First-principles data

SrSn₃Se₄ (space group Pm)
functional: DFT-r2SCAN
unit cell volume (8 atoms): 229.8 Å³
volume per atom: 28.73 Å³

LaNiO2(O2) (space group P-1)
functional: r2SCAN+U
unit cell volume (Z = 1): 77.34 Å³

BaCuSiTe3 (space group Pc)
functional: DFT-r2SCAN
unit cell volume (Z = 4): 769.7 Å³
volume per atom: 32.07 Å³

BaAg₂Ga (space group R-3m)
functional: optB86b-vdW
unit cell volume (hexagonal axes, Z = 3): 311.8 Å³
volume per atom: 25.99 Å³

Co3PtSi8 (space group Pm-3m)
functional: DFT-HSE06
unit cell volume (Z = 1): 157.9 Å³

RbNa7Mn2O6 (space group C2/m)
functional: PBE+U
unit cell volume: 551.4 Å³
number of formula units Z: 2
volume per atom: 17.23 Å³

body-centered cubic silver
functional: LAK
unit cell volume (2 atoms): 39.09 Å³
volume per atom: 19.55 Å³

Bi₂TeS₂ (space group Pnma)
functional: r2SCAN+rVV10
unit cell volume: 566.2 Å³
number of formula units Z: 4